Calculated properties

Task: estimate the DFT (r2SCAN) result for orthorhombic RuSb (Pnma, #62).
Answer: imaginary part of the interband dielectric function at 3 eV 13 and imaginary part of the interband dielectric function at 5 eV 15

Task: estimate the DFT (r2SCAN) result for tetragonal AuPb$_{3}$ (I$\bar{4}$2m, #121).
Answer: imaginary part of the interband dielectric function at 3 eV 13 and imaginary part of the interband dielectric function at 5 eV 4.0

Task: estimate the DFT (r2SCAN) result for tetragonal Ni$_{9}$AlAs$_{2}$ (P4/mmm, #123).
Answer: imaginary part of the interband dielectric function at 3 eV 9.2 and imaginary part of the interband dielectric function at 5 eV 9.6

Task: estimate the DFT (r2SCAN) result for orthorhombic SrRh$_{2}$B$_{2}$ (Fddd, #70).
Answer: imaginary part of the interband dielectric function at 0.5 eV 33, imaginary part of the interband dielectric function at 0.75 eV 26, imaginary part of the interband dielectric function at 1 eV 31, imaginary part of the interband dielectric function at 1.25 eV 19, imaginary part of the interband dielectric function at 1.5 eV 14 and imaginary part of the interband dielectric function at 2 eV 19

Q: What does DFT (r2SCAN) give for tetragonal Ca$_{3}$Rh$_{2}$Au (P4/mmm, #123)?
A: The imaginary part of the interband dielectric function at 3 eV is 5.4 and the imaginary part of the interband dielectric function at 5 eV is 7.0.

Q: What does DFT (r2SCAN) give for SrCa2AlO (P4/mmm)?
A: The imaginary part of the interband dielectric function at 3 eV is 9.5 and the imaginary part of the interband dielectric function at 5 eV is 3.5.

Q: What does DFT (r2SCAN) give for Hf3Ni2Rh (Cmmm)?
A: The imaginary part of the interband dielectric function at 3 eV is 12 and the imaginary part of the interband dielectric function at 5 eV is 12.

Q: What does DFT (r2SCAN) give for monoclinic HfPd$_{2}$Zn$_{2}$ (C2/c, #15)?
A: The imaginary part of the interband dielectric function at 3 eV is 15 and the imaginary part of the interband dielectric function at 5 eV is 8.9.

Task: estimate the DFT (r2SCAN) result for orthorhombic Ta$_{3}$GeB (Cmcm, #63).
Answer: imaginary part of the interband dielectric function at 3 eV 15 and imaginary part of the interband dielectric function at 5 eV 11

Q: What does r²SCAN+rVV10 give for monoclinic Ba$_{2}$InGaN (P2$_{1}$/m, #11)?
A: The imaginary part of the interband dielectric function at 0.5 eV is 7.8, the imaginary part of the interband dielectric function at 0.75 eV is 5.5, the imaginary part of the interband dielectric function at 1 eV is 5.3, the imaginary part of the interband dielectric function at 1.25 eV is 7.2, the imaginary part of the interband dielectric function at 1.5 eV is 7.6 and the imaginary part of the interband dielectric function at 2 eV is 6.5.

Task: estimate the DFT (r2SCAN) result for orthorhombic La$_{5}$RuZn$_{2}$ (Pbam, #55).
Answer: imaginary part of the interband dielectric function at 3 eV 11 and imaginary part of the interband dielectric function at 5 eV 5.8

Q: What does DFT (r2SCAN) give for orthorhombic TaNb$_{2}$Ge$_{6}$ (C222, #21)?
A: The imaginary part of the interband dielectric function at 3 eV is 26 and the imaginary part of the interband dielectric function at 5 eV is 16.

Task: estimate the DFT (r2SCAN) result for Dy3Pd2Ga9 (Immm).
Answer: imaginary part of the interband dielectric function at 0.5 eV 64, imaginary part of the interband dielectric function at 0.75 eV 42, imaginary part of the interband dielectric function at 1 eV 32, imaginary part of the interband dielectric function at 1.25 eV 33, imaginary part of the interband dielectric function at 1.5 eV 33 and imaginary part of the interband dielectric function at 2 eV 34

Q: What does DFT (r2SCAN) give for monoclinic La$_{2}$PdSn$_{2}$ (C2/m, #12)?
A: The imaginary part of the interband dielectric function at 0.5 eV is 32, the imaginary part of the interband dielectric function at 0.75 eV is 26, the imaginary part of the interband dielectric function at 1 eV is 20, the imaginary part of the interband dielectric function at 1.25 eV is 22, the imaginary part of the interband dielectric function at 1.5 eV is 18 and the imaginary part of the interband dielectric function at 2 eV is 15.

Q: What does DFT (r2SCAN) give for monoclinic La$_{2}$IrAu (P2$_{1}$/m, #11)?
A: The imaginary part of the interband dielectric function at 3 eV is 16 and the imaginary part of the interband dielectric function at 5 eV is 8.8.

Task: estimate the DFT (r2SCAN) result for monoclinic Ba$_{2}$Sr$_{2}$Pt$_{3}$ (C2/m, #12).
Answer: imaginary part of the interband dielectric function at 3 eV 9.7 and imaginary part of the interband dielectric function at 5 eV 5.1

Task: estimate the DFT (r2SCAN) result for tetragonal Sn$_{2}$SbO$_{6}$ (P4$_{2}$/mnm, #136).
Answer: imaginary part of the interband dielectric function at 0.5 eV 7.4, imaginary part of the interband dielectric function at 0.75 eV 2.0, imaginary part of the interband dielectric function at 1 eV 0.74, imaginary part of the interband dielectric function at 1.25 eV 0.30, imaginary part of the interband dielectric function at 1.5 eV 0.18 and imaginary part of the interband dielectric function at 2 eV 3.1

Q: What does DFT (r2SCAN) give for orthorhombic HfNbC (Pmn2$_{1}$, #31)?
A: The imaginary part of the interband dielectric function at 0.5 eV is 32, the imaginary part of the interband dielectric function at 0.75 eV is 29, the imaginary part of the interband dielectric function at 1 eV is 26, the imaginary part of the interband dielectric function at 1.25 eV is 22, the imaginary part of the interband dielectric function at 1.5 eV is 20 and the imaginary part of the interband dielectric function at 2 eV is 16.

Task: estimate the DFT (r2SCAN) result for cubic MnIr$_{3}$ (Pm$\bar{3}$m, #221).
Answer: imaginary part of the interband dielectric function at 0.5 eV 162, imaginary part of the interband dielectric function at 0.75 eV 105, imaginary part of the interband dielectric function at 1 eV 66, imaginary part of the interband dielectric function at 1.25 eV 51, imaginary part of the interband dielectric function at 1.5 eV 46 and imaginary part of the interband dielectric function at 2 eV 31

Q: What does DFT (r2SCAN) give for monoclinic MgNiSi$_{2}$ (P2$_{1}$/m, #11)?
A: The imaginary part of the interband dielectric function at 3 eV is 19 and the imaginary part of the interband dielectric function at 5 eV is 9.5.

Q: What does DFT (r2SCAN) give for orthorhombic WPdPt$_{4}$ (Pmmm, #47)?
A: The imaginary part of the interband dielectric function at 0.5 eV is 98, the imaginary part of the interband dielectric function at 0.75 eV is 70, the imaginary part of the interband dielectric function at 1 eV is 64, the imaginary part of the interband dielectric function at 1.25 eV is 51, the imaginary part of the interband dielectric function at 1.5 eV is 47 and the imaginary part of the interband dielectric function at 2 eV is 37.

Task: estimate the DFT (r2SCAN) result for Ta3W13 (Amm2).
Answer: imaginary part of the interband dielectric function at 0.5 eV 35, imaginary part of the interband dielectric function at 0.75 eV 25, imaginary part of the interband dielectric function at 1 eV 29, imaginary part of the interband dielectric function at 1.25 eV 31, imaginary part of the interband dielectric function at 1.5 eV 30 and imaginary part of the interband dielectric function at 2 eV 24

Task: estimate the r²SCAN+rVV10 result for monoclinic Sc$_{4}$SbTe$_{4}$ (C2/m, #12).
Answer: imaginary part of the interband dielectric function at 0.5 eV 4.4, imaginary part of the interband dielectric function at 0.75 eV 3.4, imaginary part of the interband dielectric function at 1 eV 2.3, imaginary part of the interband dielectric function at 1.25 eV 4.2, imaginary part of the interband dielectric function at 1.5 eV 6.6 and imaginary part of the interband dielectric function at 2 eV 9.9

Task: estimate the DFT (r2SCAN) result for tetragonal La$_{2}$ScMg$_{5}$ (I4/mmm, #139).
Answer: imaginary part of the interband dielectric function at 0.5 eV 64, imaginary part of the interband dielectric function at 0.75 eV 48, imaginary part of the interband dielectric function at 1 eV 43, imaginary part of the interband dielectric function at 1.25 eV 34, imaginary part of the interband dielectric function at 1.5 eV 26 and imaginary part of the interband dielectric function at 2 eV 19